Within LDA, fluorite-type NiSi2 is found to have a unit cell volume of 153.0 Å³ and a number of formula units Z of 4. WV2IrO8 in Imm2 was studied in PBEsol, where its unit cell volume (24 atoms) equals 246.9 Å³. CeAg2TeO6 in R-3 was studied in r2SCAN, where its volume of the unit cell (hexagonal axes) equals 400.5 Å³ and its number of formula units Z equals 3. NiScF6 in R-3 was studied in r²SCAN+U, where its unit-cell volume (hexagonal axes) equals 311.8 Å³ and its number of atoms in the cell equals 24. Within PBEsol, SrCd2GeSi in Fmm2 is found to have a volume of the unit cell of 450.2 Å³, a number of formula units Z of 4 and a volume per atom of 22.51 Å³. Within r2SCAN, Li2CaTa2O7 in I4/mmm is found to have a unit cell volume (24 atoms) of 279.8 Å³. Within PET-OMAD-S+D3(BJ) (machine-learned potential), Bi4Sb2Te9 in C2/m is found to have a volume of the unit cell (30 atoms) of 927.2 Å³ and a volume per atom of 30.91 Å³. Within r²SCAN+rVV10, Rb2PbO2 in P-1 is found to have a unit cell volume of 489.2 Å³ and a number of formula units Z of 4. Ba3La6CoCu2 in P-31c was studied in r²SCAN+rVV10, where its cell volume V equals 902.5 Å³, its number of atoms in the cell equals 24 and its volume per atom equals 37.61 Å³. Within r2SCAN, Ag2InGe in Cmcm is found to have a unit cell volume of 1961 Å³, a number of atoms in the cell of 96 and a volume per atom of 20.43 Å³. Within r²SCAN+rVV10, K3FeS3 in P21/c is found to have a cell volume of 747.3 Å³, a number of formula units Z of 4 and a volume per atom of 26.69 Å³. CdBi2O6 in P-31m was studied in MACE-MPA-0 (machine-learned potential), where its unit cell volume equals 133.5 Å³ and its number of atoms in the cell equals 9.